First-principles data

tetragonal lanthanum silver oxide (La₂AgO₄) (No. 139), (103) facet; r2SCAN; surface energy: 0.9 J/m²
BaBi2Te4 (R-3m); LDA; bulk modulus: 42 GPa
orthorhombic Na₃NpO₄(OH)₂ (No. 43); r2SCAN; strongest Raman line: 737 cm-1; strongest Raman line percent of area: 32; strongest Raman line efficiency: 310 ×10⁻⁹ per cm per sr; total Raman efficiency: 970 ×10⁻⁹ per cm per sr; mean electronic permittivity: 2.87
Rb6CaO4 (P63mc); HSE06; computed band gap: 2.8 eV
orthorhombic ZrPtGe (001)/WC-type MoP (10-10); r2SCAN+rVV10; work of separation: 2.71 J/m²; shortest distance across: 2.36 Å; contact potential: -0.67 eV
monoclinic calcium aluminum indium oxide (Ca₂AlIn₃O₈) (No. 6); MACE-MPA-0 (machine-learned potential); elastic Debye temperature: 365.4 K
trigonal ScGaTeO₆ (No. 163); r2SCAN; static permittivity: 14
orthorhombic Y-Ru-Rh compound Y₃RuRh₂ (No. 65); r2SCAN; electrons per atom (filled shells, Y 4d): 2.0; band centre from the Fermi level (filled shells, Y 4d): -2.19 eV; electrons per atom (filled shells, Ru 4d): 7.5; band centre from the Fermi level (filled shells, Ru 4d): -1.58 eV; electrons per atom (filled shells, Rh 4d): 8.4; band centre from the Fermi level (filled shells, Rh 4d): -2.28 eV